Computed values

r2SCAN meta-GGA run on amorphous InGaZnO4, Ni incorporated on the Ga site (NiGa), mean across sites (remark: the same calculation in HSE06 failed its lab check; a learned potential made the glass) finished: transition level above valence band (+1/0) = 0.04 eV, transition level above valence band (0/-1) = 1.22 eV
r2SCAN meta-GGA run on Y2Au3Zn6 (P-62m) finished: calculated band gap = 0.00 eV
r²SCAN+rVV10 run on La2YBi3 (I4/mmm) finished: states at Fermi level with spin-orbit coupling = 0.16 per eV per atom
GW (G₀W₀@r²SCAN) run on Al2GeS (I-42d), (110) surface, 3.9 Å film finished: calculated smallest direct gap = 3.141 eV
r²SCAN with HSE06 band edges run on MgZn3S4 (I-42m), substitutional lithium impurity at the magnesium site finished: transition level above valence band (0/-1) = 0.62 eV, transition level below conduction band (0/-1) = 3.00 eV
PBE0 run on Lu2O3 (C2/m) finished: calculated least direct gap = 6.38 eV, density = 9.36 g/cm³, energy above competing phases = 100 meV/atom [measured: Lu2O3 (Ia-3): density 9.4 g/cm³ (powder); Lu2O3 (cubic, Ia-3): band gap 5.8 eV]
r2SCAN meta-GGA run on Hf3Pt5 (P4/mmm) finished: reflectance (450 nm) = 40 %, reflectance (550 nm) = 38 %, reflectance (633 nm) = 35 %, reflectance (650 nm) = 34 %
r2SCAN meta-GGA run on La2Ni16Cu (R3m) finished: states at the Fermi level = 1.02 per eV per atom
r2SCAN meta-GGA run on MnGeO4 (Cmmm), temperature: 300 (remark: without scattering by spins) finished: lattice thermal conductivity in its best direction at 300 K by the Boltzmann equation in r2SCAN = 65.44 W/(m K), mean lattice thermal conductivity with one isotope of each element at 300 K by the Boltzmann equation in r2SCAN = 46.86 W/(m K), lattice thermal conductivity along a at 300 K by the Boltzmann equation in r2SCAN = 39.41 W/(m K), lattice thermal conductivity along b at 300 K by the Boltzmann equation in r2SCAN = 31.10 W/(m K), lattice thermal conductivity along c at 300 K by the Boltzmann equation in r2SCAN = 65.44 W/(m K)
r²SCAN+rVV10 run on rutile SnO2 (P42/mnm), (110) surface finished: surface ionization energy = 7.69 eV [measured: SnO2 (P42/mnm): surface ionisation energy 8.6 eV]
HSE06 + SOC run on Ba3Sr3Sb2N2 (P6_3/mmc) finished: undoped Seebeck coefficient with scattering by density of states (600 K) = 703 μV/K, undoped Seebeck coefficient with scattering by density of states (900 K) = 429 μV/K
HSE06 hybrid DFT run on Cu2CdSnTe0.4S3.6 (I-42m), random alloy finished: calculated band gap with spin-orbit coupling = 1.00 eV, calculated gap bowing = 0.51 eV, bowing with spin-orbit coupling = 0.14 eV
r²SCAN with HSE06's shift run on amorphous 55.1ZrO2–14.4La2O3–25.1HfO2–5.4Al2O3 (mol%) (remark: a learned potential made the glass) finished: calculated Tauc gap = 5.329 eV, refractive index at 633 nm = 2.071
r²SCAN+rVV10 with HSE06 band edges run on 1L-SrFI/1L-PdS2 finished: electron barrier from the lower sheet into the upper = 2.18 eV
DD-RSH-CAM run on Sc2S3 (P-1), sulfur vacancy, on the 2i (0.35, 0.22, 0.38) site (remark: further charges may be stable) finished: transition level above valence band (+2/+1) = 2.48 eV, transition level below conduction band (+2/+1) = 0.16 eV, transition level above valence band (+1/0) = 2.60 eV, transition level below conduction band (+1/0) = 0.04 eV
G₀W₀@r²SCAN, with spin-orbit coupling where it matters, at 300 K run on AgScS2 (R-3m) finished: density-of-states mass of the holes by G0W0 = 1.05 mₑ
MACE-MPA-0 (machine-learned potential) run on Rh3CoNi3Al7 (P1), neutral cobalt antisite on the nickel site (next to 8 Al, 2 Co and 4 Rh), relative to the pure elements, supercell of 28 atoms finished: formation energy = 0.05 eV
r²SCAN shifted to the HSE06 gap run on K5InO4 (Pmmn) finished: onset of direct absorption at 1 per μm = 3.46 eV, calculated onset above band gap = 0.22 eV, onset of direct absorption at 10 per μm = 3.94 eV, direct absorption at 589 nm = 0.00 per μm, efficiency of an ideal solar cell 0.5 μm thick by direct absorption = 1.4 %
evGW@r²SCAN run on wolframite-type ScTaO4 (P2/c) finished: calculated band gap = 6.80 eV
SevenNet-l3i5 (machine-learned potential) run on In2CN2O2 (P-3m1) finished: lowest optical phonon at the zone centre (negative if imaginary) = 80.85 cm⁻¹
r²SCAN+U run on Zn5MnO4(BO3)2 (Pmc2_1) finished: magnetisation = 0.20 T, spin polarisation at Fermi level = 91 %
r2SCAN meta-GGA run on Nb12Sn3Te (Pmmm) finished: field gradient Vzz (Te) = -0.87 ×10²¹ V/m², field gradient's asymmetry (Te) = 0.91
r²SCAN+rVV10 run on C2/m PaOBr3(001) on Pnma Nd2S3(101), fit 2 finished: work of separation = 0.401 J/m², shortest distance across = 2.85 Å, interface dipole = 0.675 eV
DFT (PBEsol) run on LaY2In3Se6 (C2/m), C2/m configuration, 67% heteroatomic pairs finished: calculated band gap = 0.53 eV